derived from HSE06 and from an estimate of the branch point (r2SCAN) predicts that Ba2S3 (I41md) has a shifted charge neutrality level (CNL) above the VBM of 1.587 eV.
r2SCAN with HSE06 band edges gives F<sub>O</sub> in ordered Cd<sub>0.2</sub>Zn<sub>0.8</sub>O (I-4m2, tetragonal) (4f position, fractional coordinates 0, 0.5, 0.06, optimal growth conditions for forming this defect) (remark: further charges may be stable) a defect formation enthalpy with the Fermi energy at midgap of -0.62 eV.
r2SCAN+rVV10 with HSE06 band edges predicts that germanium(100) on top of strontium stannate (010) has a valence band offset E<sub>v</sub>(Ge) − E<sub>v</sub>(SrSnO<sub>3</sub>) of 3.03 eV and a conduction band offset E<sub>c</sub>(Ge) − E<sub>c</sub>(SrSnO<sub>3</sub>) of 0.127 eV.
HSE06 predicts that delafossite copper aluminum oxide (R-3m, rhombohedral) has a calculated minimum direct band gap of 3.98 eV and a calculated band gap in the presence of spin-orbit coupling of 3.49 eV.